## F4 In1 V1 in C2/c
r²SCAN+U and HSE06 results
ν of the strongest IR band: 489 cm-1
IR intensity of the most intense mode: 651 km/mol
sum of infrared (IR) band intensities: 2553 km/mol
highest polar LO phonon frequency: 631 cm-1